Calculated properties

Compound	Symmetry	Functional	Remark	Result
perovskite NdCrO3	-	r2SCAN	-	antiferromagnetic ordering temperature in the absence of 4f moments 167 K; mean-field transition temperature TMF without 4f moments 234 K; Weiss constant θ without 4f-electron moments -250 K; magnon bandwidth 43 meV; highest magnon speed 14 km s⁻¹
PrCo2B2C	I4/mmm	r2SCAN	The state that began with all its spins parallel has moments of quite other sizes, and lies 47 meV per spin above this order in r2SCAN, which is far less than in the model. So its spins don't follow the model, and none of these values can be relied on	antiferromagnetic ordering temperature in the absence of 4f moments 774 K; mean-field transition temperature TMF without 4f moments 918 K; Weiss constant θ without 4f-electron moments 198 K; magnon bandwidth 732 meV; highest magnon speed 160 km s⁻¹; spin-wave velocity along the slowest direction 110 km s⁻¹